First-principles data

r²SCAN predicts that monoclinic Na3CeMn2Se6 [C2/m, No. 12] has a ΔE_hull of 21 meV/atom, a cohesive energy (E_coh) of 3.72 eV atom⁻¹, a total density of states (TDOS) at EF of 0.34 per eV per atom, a Sommerfeld constant without mass enhancement of 9.5 mJ/(mol K²) and a density of 4.69 g/cc.